Calculated properties

| compound | space group | system | method | result |
|---|---|---|---|---|
| BaAg2Sn2 | I4/mmm | - | HISS | min. optical phonon freq. at Γ (imag. as negative) 28.81 cm^-1 |
| Ga4AlP2As3 | R3m | -1.5% biaxial strain in the (0001) plane | PBEsol | min. optical phonon freq. at Γ (imag. as negative) 44.50 cm^-1 |
| TaWRu4Ag2 | C2/m | - | PET-MAD-S 1.6 (machine-learned potential) | min. optical phonon freq. at Γ (imag. as negative) -62.26 cm^-1 |
| HP3-silicon disulfide | - | +0.5% uniaxial strain parallel to [100] | PBEsol | min. optical phonon freq. at Γ (imag. as negative) 113.9 cm^-1 |
| SiSH2 | Cm | - | optB88-vdW | min. optical phonon freq. at Γ (imag. as negative) 93.44 cm^-1 |
| NaGeO6I | P312 | under biaxial strain of -3% in the (0001) plane | AM05 | min. optical phonon freq. at Γ (imag. as negative) 146.8 cm^-1 |
| C4H4GaI3N2 | P-1 | at 6 gigapascals | PET-MAD-S 1.6+D3(BJ) (machine-learned potential) | min. optical phonon freq. at Γ (imag. as negative) 34.66 cm^-1 |
| LiBa4CuC2O10 | I-42m | -0.75% uniaxial strain parallel to [100] | PBEsol | min. optical phonon freq. at Γ (imag. as negative) 54.51 cm^-1 |
| Sr2AuCu | Fm-3m | - | PBEsol | min. optical phonon freq. at Γ (imag. as negative) 55.25 cm^-1; λe-ph 0.419; electron mean free path (EMFP) at room temperature 7.105 nm |
| Mo3Se3S2Te | P1 | - | rVV10 | min. optical phonon freq. at Γ (imag. as negative) 64.54 cm^-1 |
| MoCo3 | Pmmn | - | SevenNet-0 (machine-learned potential) | min. optical phonon freq. at Γ (imag. as negative) 114.7 cm^-1 |
| YZrZn2 | P4/mmm | - | HSE06 | min. optical phonon freq. at Γ (imag. as negative) 117.8 cm^-1 |
| Ba2SrH3O3Br3 | R3 | -1% uniaxial strain parallel to [11-20] | PBEsol | min. optical phonon freq. at Γ (imag. as negative) 36.77 cm^-1; mean high-frequency relative permittivity 3.343; orientationally averaged refractive index in the long-wavelength limit 1.828 |
| Ni2Pt2Al | C2/m | - | HSE06 | min. optical phonon freq. at Γ (imag. as negative) 89.65 cm^-1 |
| NiSc | Cmcm | - | r2SCAN | min. optical phonon freq. at Γ (imag. as negative) 145.8 cm^-1 |
| A15 V3As | Pm-3n | - | HSE06 | min. optical phonon freq. at Γ (imag. as negative) 139.5 cm^-1 |